DFT results

SevenNet-0 (machine-learned potential) run on Pt3Ag2Cu2 [I4mm, No. 107] finished: volume of the conventional unit cell = 208.0 Å³, number of formula units Z = 2
DFT-LDA run on Cd3Se2Te [P3m1, No. 156] finished: volume of the conventional unit cell = 176.9 Å³, number of atoms in the cell = 6
r²SCAN+rVV10 run on SrCaGe [Pnma] finished: cell volume (12 atoms) = 361.4 Å³
revTPSS run on Be3Al2Si6O18 beryl finished: unit cell volume = 689.0 Å³, number of atoms in the cell = 58
GGA-PBE run on Ti4SiSb2 [I4/mcm] finished: cell volume (Z = 4) = 522.2 Å³
PET-MAD-S 1.6+D3(BJ) (machine-learned potential) run on Cu8SF6 [R-3, No. 148] (remark: doubtful: it relaxed to a cell whose proportions differ from the given one's by over 8%) finished: conventional cell volume (hexagonal axes, 45 atoms) = 537.4 Å³
DFT-LDA run on MoO3-II [P21/m] finished: unit cell volume (Z = 2) = 94.79 Å³
r²SCAN run on CuSi26C27 [F-43m, No. 216] finished: volume of the conventional unit cell = 2244 Å³, number of formula units Z = 4
r²SCAN run on WTi2SiC4 [Pm, No. 6] finished: cell volume V = 197.4 Å³, number of formula units Z = 2
r²SCAN run on Sc3Hf2Co2 [C2/m, No. 12] finished: unit cell volume = 268.9 Å³, number of atoms in the cell = 14, volume per atom = 19.21 Å³
rVV10 run on C10H8Br2Cl2Sb2Pt [P-1, No. 2] finished: volume of the unit cell = 369.4 Å³, number of formula units Z = 1, volume per atom = 14.77 Å³
r²SCAN run on Cs3NaAu4 [I-43m, No. 217] finished: unit cell volume = 590.2 Å³, number of formula units Z = 2, volume per atom = 36.89 Å³
r²SCAN+rVV10 run on NiCoMoS4 [I-42d, No. 122] finished: unit cell volume (112 atoms) = 1730 Å³
r²SCAN run on In7CrV8O32 [C2/m] finished: unit cell volume (96 atoms) = 1275 Å³
r²SCAN run on V2Fe4BeSi [P4/mmm] finished: unit cell volume = 83.20 Å³, number of atoms in the cell = 8, volume per atom = 10.40 Å³
r²SCAN+D3(BJ)-ATM run on AlI3O9 [P63, No. 173] finished: unit cell volume = 363.7 Å³, number of atoms in the cell = 26, volume per atom = 13.99 Å³